DFT results

chalcopyrite magnesium silicon arsenide by MACE-MPA-0 (machine-learned potential) → unit cell volume (Z = 4) 384.7 Å³
Mg30NiTiO32 [P4/mmm] by r²SCAN+U → unit cell volume 599.7 Å³, number of formula units Z 1, volume per atom 9.370 Å³
Ba₂Sc₂AsP [Imma] by r²SCAN+rVV10 → unit cell volume 779.0 Å³, number of formula units Z 4
Lu4Be3O9 [Pnn2] by r²SCAN0 → unit cell volume 773.8 Å³, number of atoms in the cell 64
Zn4TeS3 [P-43m] by WC → unit cell volume 174.1 Å³, number of formula units Z 1
CsScI₃ [P6₃/mmc] by r²SCAN+rVV10 → unit cell volume (Z = 2) 393.4 Å³, volume per atom 39.34 Å³
TiSiO₄ (titanium orthosilicate) [Cmmm] by PET-OMAD-S+D3(BJ) (machine-learned potential) → unit cell volume 107.5 Å³, number of atoms in the cell 12
LaRh2B2C [I4/mmm] by PBEsol → unit cell volume (Z = 2) 152.2 Å³, volume per atom 12.69 Å³
Tb₂Pd₃CuP₄ [C222] by r²SCAN → unit cell volume 322.8 Å³, number of atoms in the cell 20
WReS2Te2 [P-6m2] by LDA → unit cell volume 118.6 Å³, number of atoms in the cell 6, volume per atom 19.77 Å³
CaO (calcia) by rigid-ion Morse (force field) → unit cell volume 108.9 Å³, number of formula units Z 4
CsRuBr₆ [R3̄m] by r²SCAN+rVV10 → unit cell volume (hexagonal axes) 772.6 Å³, number of atoms in the cell 24
GeSnSTe [P4/mmm] by PBE → unit cell volume 107.6 Å³, number of formula units Z 1
Ba₂CaNbSe₆ [C2/m] by r²SCAN → unit cell volume (Z = 2) 583.9 Å³
In6MoO12 [R-3] by r²SCAN → unit cell volume (hexagonal axes, 57 atoms) 704.7 Å³, volume per atom 12.36 Å³
Rb₃Na₃CrBr₈ [C2/m] by r²SCAN+U+rVV10 → unit cell volume 986.4 Å³, number of formula units Z 2
RbLiTa2O6 [P4/mmm] by PBEsol → unit cell volume 126.1 Å³, number of atoms in the cell 10
beta-trimagnesium diarsenide [P3̄m1] by SevenNet-0 (machine-learned potential) → unit cell volume 108.7 Å³, number of atoms in the cell 5
wurtzite SiGe [P6₃mc] by SevenNet-0 (machine-learned potential) → unit cell volume 88.27 Å³, number of formula units Z 2, volume per atom 22.07 Å³
LiCS₂ [P2₁/c] by PBEsol → unit cell volume 269.1 Å³, number of formula units Z 4, volume per atom 16.82 Å³
AuScNI [R3m] by rev-vdW-DF2 → unit cell volume (hexagonal axes, Z = 3) 227.6 Å³
LiHf₂VF₁₁ [C2/m] by r²SCAN+U → unit cell volume (Z = 2) 408.9 Å³
Pb₂SnTiO₆ [I4/m] by PBE → unit cell volume (20 atoms) 264.4 Å³
InAl₅N₆ [Cm] by PBE → unit cell volume (24 atoms) 274.8 Å³
HoOsSi [Pnma] by r²SCAN → unit cell volume (Z = 4) 211.6 Å³
MgZn₃S₄ [Pmn2₁] by r²SCAN → unit cell volume 325.3 Å³, number of formula units Z 2
NaCeO(AsO₄) [C2/c] by r²SCAN → unit cell volume 489.9 Å³, number of formula units Z 4
ordered Hg₀.₂Mg₀.₈S₀.₂Se₀.₈ [R3m] by SOGGA → unit cell volume (hexagonal axes, 30 atoms) 773.4 Å³
TeSe [Pmmn] by r²SCAN+rVV10 → unit cell volume 405.6 Å³, number of atoms in the cell 12
ZrPd₆Sb [P4/mmm] by optB88-vdW → unit cell volume 132.1 Å³, number of atoms in the cell 8
ZrMo₃CN₃ [P3m1] by SevenNet-l3i5 (machine-learned potential) → unit cell volume (8 atoms) 86.38 Å³, volume per atom 10.80 Å³
ZnVO₃ [P1̄] by HSE06 → unit cell volume 215.2 Å³, number of formula units Z 4